amorphous Sb27As17Ge12Se44 by r2SCAN+rVV10 (remark: a learned potential made the glass) → high-frequency dielectric constant 11.3, total static dielectric constant 21.2
Si<sub>0.9</sub>B<sub>0.1</sub>O<sub>1.418</sub>N<sub>0.355</sub> glass by r2SCAN+rVV10 (remark: a learned potential made the glass) → high-frequency dielectric constant 2.34, total static dielectric constant 4.17
Si<sub>0.77</sub>Y<sub>0.18</sub>Ca<sub>0.05</sub>O<sub>0.873</sub>N<sub>0.658</sub> glass by r2SCAN+rVV10 (remark: a learned potential made the glass) → high-frequency dielectric constant 3.31, total static dielectric constant 8.79
57Al<sub>2</sub>O<sub>3</sub>–43Bi<sub>2</sub>O<sub>3</sub> glass (mol%) by r2SCAN+rVV10 (remark: a learned potential made the glass) → high-frequency dielectric constant 4.00, total static dielectric constant 18.1